According to r2SCAN+rVV10, GaReI6 in P-1 has a conventional cell volume (48 atoms) of 1990 Å³. According to r²SCAN, Cs2MoOCl5 in I4mm has a unit cell volume (18 atoms) of 545.5 Å³. At the r2SCAN+SOC level, SrScP in P4/nmm shows a unit cell volume (Z = 2) of 171.9 Å³. According to r²SCAN, Ca2IrH5 in P4/nmm has a unit cell volume (Z = 2) of 188.0 Å³. At the r²SCAN level, Ir7Sn4B3 in P63/m shows a volume of the unit cell of 423.6 Å³ and a number of atoms in the cell of 28. According to GFN1-xTB (tight binding), Ge3Sn in P3m1 has a unit-cell volume of 210.1 Å³, a number of formula units Z of 2 and a volume per atom of 26.26 Å³. At the HSE level, Ba2CdSeO6 in Fm-3m shows a unit-cell volume (40 atoms) of 543.6 Å³ and a volume per atom of 13.59 Å³. At the SCAN level, bismuth niobate in C2 shows a unit cell volume of 729.0 Å³ and a number of formula units Z of 6. At the r2SCAN+rVV10 level, As4SeS2 in R-3m shows a volume of the conventional unit cell (hexagonal axes) of 456.1 Å³ and a number of atoms in the cell of 21. At the LDA level, RhNiP in F-43m shows a conventional cell volume (12 atoms) of 149.4 Å³. At the r2SCANh level, Ag4O2N2S in Pna21 shows a cell volume V of 542.2 Å³ and a number of formula units Z of 4. At the r2SCAN+rVV10 level, Cs2PdH2 in Pnnm shows a cell volume V (Z = 2) of 305.2 Å³ and a volume per atom of 30.52 Å³. At the MACE-MPA-0 (machine-learned potential) level, LaIr in P63/mmc shows a cell volume V of 102.7 Å³ and a number of formula units Z of 2. According to GGA-PBEsol, TiMoSi in P-62m has a unit cell volume (9 atoms) of 132.7 Å³. According to MACE-MPA-0 (machine-learned potential), cadmium orthosilicate in Pbam has a unit cell volume of 157.5 Å³, a number of atoms in the cell of 14 and a volume per atom of 11.25 Å³. At the HSE level, NbMo2Ir in Ama2 shows a unit cell volume of 250.6 Å³, a number of atoms in the cell of 16 and a volume per atom of 15.66 Å³. At the GGA-PBEsol level, AgNi2InSb in P3m1 shows a unit-cell volume (5 atoms) of 83.38 Å³. According to HSE, HgMn3S2Te2 in Cm has a unit-cell volume of 882.9 Å³, a number of formula units Z of 4 and a volume per atom of 27.59 Å³. At the r²SCAN level, Y5Pd4Ag in P4/mmm shows a unit cell volume (Z = 1) of 218.8 Å³. According to TPSS, Na4Au2PSb in Amm2 has a conventional cell volume of 386.0 Å³ and a number of formula units Z of 2. At the HSE level, Sc3Ru2Ni in P4/mmm shows a unit cell volume of 96.34 Å³ and a number of formula units Z of 1. According to r2SCAN+U, Cr2Nb4O13 in Cm has a cell volume (38 atoms) of 497.4 Å³ and a volume per atom of 13.09 Å³. According to GGA-PBE, GaSe in P63/mmc has a volume of the unit cell (4 atoms) of 86.25 Å³. At the r2SCAN+SOC level, Ti3In in P4/mmm shows a unit cell volume (4 atoms) of 72.49 Å³.